Computed values

Cd4Se3Te, sheet | HSE06 | calculated VBM–CBM gap: 0.3 eV
Hf3ZrRh4 (R-3m) | r²SCAN | wavelength at the reflectance minimum: 440 nm | reflectance at the local minimum of the reflection spectrum: 33 %
Sr<sub>4</sub>RhBr<sub>3</sub> (#13) | r2SCAN+rVV10 | maximum ρλ over the transport axes: 271 ×10⁻¹⁶ Ω m²
YBiMg<sub>2</sub>O<sub>6</sub> (#146), negative charge carriers (e⁻) | r2SCAN with spin–orbit coupling | thermoelectric power (TEP) at 300 K with doping of 1e+18 per cubic centimetre: -419 uV/K | thermoelectric power (TEP) at 300 K with doping of 1e+19 per cubic centimetre: -228 uV/K | thermoelectric power (TEP) at 300 K with doping of 1e+20 per cubic centimetre: -79 uV/K | thermoelectric power (TEP) at 300 K with doping of 1e+21 per cubic centimetre: -18 uV/K
delafossite CuAlO<sub>2</sub> (#166) | r²SCAN | d<sub>NN</sub>(Cu–O): 1.86 Å | d<sub>NN</sub>(Al–O): 1.90 Å
Na<sub>2</sub>Y<sub>3</sub>(TeO<sub>3</sub>)<sub>4</sub>Cl<sub>3</sub> (#15) | r²SCAN | Pugh's ductility index (B/G): 1.95 | longitudinal sound velocity: 4.27 km/s | shear wave velocity: 2.35 km/s | average speed of sound: 2.62 km/s | θ<sub>Debye</sub>: 307 K | minimum lattice contribution to the thermal conductivity: 0.77 W m-1 K-1
Y<sub>2</sub>CdGe<sub>2</sub> (#127) | r²SCAN | density of states at the Fermi level: 0.29 per eV per atom
CsNa<sub>2</sub>Fe<sub>3</sub>(P<sub>2</sub>O<sub>7</sub>)<sub>2</sub>Cl (#15) | r2SCAN+U | d<sub>NN</sub>(P–O): 1.51 Å | d<sub>NN</sub>(Fe–O): 1.95 Å | d<sub>NN</sub>(Na–O): 2.35 Å | d<sub>NN</sub>(Fe–Cl): 2.49 Å | d<sub>NN</sub>(Cs–O): 3.19 Å
Na2La2PaSe6 (C2/m) | r2SCAN+rVV10 shifted to the HSE06 gap | calculated onset–gap separation (E<sub>onset</sub> − E<sub>gap</sub>): 0.05 eV | direct absorption edge (α = 10 μm⁻¹): 4.20 eV | α<sub>direct</sub> at λ = 589 nm: 0.89 per μm | ideal PCE at 0.5 μm absorber thickness (direct transitions only): 15.7 %
BaInGa (#187) | r²SCAN | maximum ρλ over the transport axes: 65.8 ×10⁻¹⁶ Ω m²
Th<sub>2</sub>Zn<sub>17</sub> (#166) | r²SCAN | zz component of the Th electric-field-gradient tensor in its principal axis system: -4.06 ×10²¹ V/m² | η<sub>Q</sub>(Th): 0.00 | modulus of the thorium nuclear quadrupole coupling e²Qq/h: 306 MHz | position of the highest-frequency peak in the thorium NQR spectrum: 91.7 MHz
Na<sub>2</sub>LaNdSe<sub>4</sub> (#10) | r2SCAN+rVV10 | number of electrons in occupied 5d states per La atom: 1.8 | number of electrons in occupied 4f states per La atom: 0.2 | La 4f-band center vs. VBM (occupied states): -0.80 eV | number of electrons in occupied 5d states per Nd atom: 1.8 | number of electrons in occupied 4p states per Se atom: 4.9 | Se 4p-band center vs. VBM (occupied states): -1.33 eV
Sn3SeS3 (P21/m), at 300 K | r2SCAN+rVV10 | b-axis lattice thermal conductivity: 1.8 W m-1 K-1
NaMgF3 (Cmcm), electrons | r2SCAN with spin–orbit coupling | maximum PF/τ at 300 K: 3.1 ×10¹⁰ W/(m K² s) | maximum PF/τ at 600 K: 8.7 ×10¹⁰ W/(m K² s) | maximum PF/τ at 900 K: 16 ×10¹⁰ W/(m K² s)
CeY<sub>2</sub>PuO<sub>8</sub> (#47) | r2SCAN+U | number of electrons in occupied 6d states per Pu atom: 1.4 | Pu 6d-band center vs. VBM (occupied states): -3.79 eV | number of electrons in occupied 5f states per Pu atom: 4.6 | Pu 5f-band center vs. VBM (occupied states): -1.96 eV | number of electrons in occupied 2p states per O atom: 4.7 | O 2p-band center vs. VBM (occupied states): -2.24 eV
Mg<sub>3</sub>ZnPo<sub>4</sub> (#215) | r2SCAN+rVV10 | cell volume per atom: 35 A^3/atom
beta-WB | r²SCAN | C11: 586 GPa | C12: 261 GPa | C13: 225 GPa | C22: 580 GPa | C23: 261 GPa | C33: 591 GPa
MnSc<sub>2</sub>O<sub>4</sub> (#227) | r²SCAN | highest magnetic moment on any atom: 4.06 μB | spontaneous magnetization: 0.00 T | magnetic energy difference ΔE = E<sub>other</sub> − E<sub>FM</sub> (lowest-energy other order): -9 meV per magnetic atom
Ca<sub>4</sub>N<sub>2</sub>ClI (#166), (11-20) plane strained biaxially by +2.4% | PBEsol | calculated VBM–CBM gap: 2.0 eV
Fe<sub>0.75</sub>Mn<sub>0.25</sub>Sn<sub>2</sub> (#140), randomly mixed alloy | r²SCAN | mixing enthalpy ΔH<sub>mix</sub>: 7.9 meV per atom | alloy interaction parameter: 0.126 eV per shared site | total spin moment per atom: 0.00 μB/atom | calculated density: 8.31 g/cc | relative excess volume V^E/V<sub>Vegard</sub>: -0.8 %
CaYPdAg (#216) | r²SCAN | unscreened free-carrier plasma energy ħω_p: 5.85 eV | lowest bulk plasmon energy: 9.98 eV | localised surface plasmon Q factor (−ε<sub>1</sub>/ε<sub>2</sub>) for 633 nm light: 0.83 | total solar absorptance of an opaque surface: 37 % | T<sub>vis</sub> of a 10 nm film: 51 % | average interband contribution to Im(ε) in the 800–2500 nm range: 8.1
SrNi<sub>10</sub>P<sub>6</sub> (#62) | r²SCAN | unscreened plasma frequency: 1.56 eV | root mean square (RMS) electron velocity on the Fermi surface: 1.50 ×10⁵ m/s | ρ·λ: 33.4 ×10⁻¹⁶ Ω m² | lowest free-carrier plasma energy: 1.29 eV | highest plasma frequency ω<sub>p</sub> in any direction: 1.87 eV | product of resistivity and electron mean free path along the most favourable axis: 25.6 ×10⁻¹⁶ Ω m²
Ba3Pt2Au4 (C2/m) | r²SCAN | maximum ρλ over the transport axes: 68.3 ×10⁻¹⁶ Ω m²
alpha-Sn2P2O7 (P21/c), electrons | HSE06 with spin–orbit coupling | maximum PF/τ at 300 K: 8.6 ×10¹⁰ W/(m K² s) | maximum PF/τ at 600 K: 24 ×10¹⁰ W/(m K² s) | maximum PF/τ at 900 K: 36 ×10¹⁰ W/(m K² s)
Fe<sub>3</sub>NiP<sub>2</sub> (#189) | r²SCAN | highest magnetic moment on any atom: 2.42 μB | spontaneous magnetization: 0.00 T | magnitude of the spin polarisation of the Fermi-level density of states: 0.00 % | magnetic energy difference ΔE = E<sub>other</sub> − E<sub>FM</sub> (lowest-energy other order): -22 meV per magnetic atom
La<sub>2</sub>AgGaSe<sub>5</sub> (#36) | r2SCAN+rVV10 | specific heat at constant volume at 298 K: 0.255 J/g·K
Li2MgSiSe3S (P1) | PBEsol | static dielectric constant κ: 7
SrNiIn<sub>5</sub> (#123) | r²SCAN | modulus of rigidity (G): 27.7 GPa | Young's modulus of elasticity: 70.7 GPa | Poisson's ratio: 0.28 | calculated density: 7.14 g/cc | bulk modulus under hydrostatic loading: 52.8 GPa | universal anisotropy index A^U: 0.34
MnV2O5 (Cmcm) | r2SCAN+U | calculated VBM–CBM gap: 1.1 eV
Li2ReCl6 (R-3) | r2SCAN+rVV10 | electron affinity of an isolated layer: 5.01 eV | layer thickness between outermost atomic planes: 2.72 Å | layer strain upon isolation from the bulk: 0.0 % | repeat distance per layer in the bulk: 5.75 Å | shortest distance between atoms in adjacent layers: 3.62 Å
TiNbMo<sub>4</sub>Ru<sub>2</sub> (#166), (11-20) face, thickness t = 6.6 Å | PBEsol | surface energy per unit area: 2.7 J/m2
Ca<sub>3</sub>ScHf<sub>2</sub>As<sub>6</sub> (#12) | r²SCAN | density of states at the Fermi level with spin-orbit coupling: 0.21 per eV per atom